* rhombohedral NiMnF<sub>6</sub> (space group R-3), temperature: 300: Boltzmann equation in the hybrid HSE06 (remark: without scattering by spins) direction-averaged lattice thermal conductivity κ<sub>lat</sub> at room temperature from the HSE06 phonon BTE 5.75 W/(m K), phonon thermal conductivity κ<sub>ph</sub> in the direction where it is lowest, from the Boltzmann equation with HSE06 at room temperature 5.05 W/(m K), κ<sub>ph</sub> anisotropy ratio (max/min, 300 K, HSE06-BTE) 1.42